Task: estimate the DFT-r2SCAN result for NiAgIn4 [P4/mmm].
Answer: number of electrons in occupied 3d states per Ni atom 8.9, Ni 3d-band center vs. E_F (occupied states) -1.75 eV, number of electrons in occupied 4d states per Ag atom 9.7, Ag 4d-band center vs. E_F (occupied states) -5.64 eV, number of electrons in occupied 5s states per In atom 1.2 and In 5s-band center vs. E_F (occupied states) -5.69 eV

Task: estimate the DFT-r2SCAN result for Cu3AgAu4 [Pmma, orthorhombic].
Answer: unscreened Drude plasma frequency ħω_p 7.77 eV, lowest of the three principal unscreened plasma energies 7.65 eV, plasmonic FOM (−Re ε/Im ε) at 633 nm 1.2, solar absorptance α_s (opaque) 22 %, fraction of daylight transmitted by a 10-nm-thick film 39 % and width of the energy range where the principal components of Re ε differ in sign 0.00 eV